According to r2SCAN+rVV10, BaYCuTe3 (Cmcm) has a density of 6.03 g/cm³ and a cohesive energy of 4.52 eV/atom. At the r2SCAN meta-GGA level, fluorite-type vanadium dihydride shows a density of 4.79 g/cm³, an energy above competing phases of 46 meV/atom, a cohesive energy of 3.35 eV/atom and a states at Fermi level of 0.44 per eV per atom. In experiments on VH2 (Fm-3m), the density is 4.51 g/cm³ and the cohesive energy is 3.42 eV per atom.